{"formula": "Cs3CuCoO5", "sg": "C2/m", "xc": "DFT (PBEsol)", "unit cell volume (Z = 4) [Å³]": 913.6}